Task: estimate the r²SCAN+rVV10 result for orthorhombic Cs2HfP2 (Ibam, orthorhombic) (remark: without LO-TO splitting).
Answer: highest optical phonon frequency at Γ 350 1/cm

Task: estimate the PBEsol result for hexagonal beryllium (P63/mmc, hexagonal) (remark: without LO-TO splitting).
Answer: highest optical phonon frequency at Γ 707 1/cm